formula & symmetry & case & method & remark & semilocal ionisation potential IP = E$_{vac}$ − E$_V$ [eV] & surface electron affinity (semilocal DFT) [eV] \\
\hline
SrLaO(OH)Se & R$\bar{3}$m & (0001) face & r2SCAN+rVV10 & - & 2.70 & 0.39 \\
NaAgAl2Se4 & I-4 & (101) surface, against: water & r2SCAN+rVV10 & from the mean of two faces 1.0 eV apart & 5.75 & 3.48 \\
Rb$_2$Ca$_2$Si$_2$O$_7$ & P$\bar{3}$1m & (10$\bar{1}$0) face & r2SCAN+rVV10 & - & 3.86 & -1.97 \\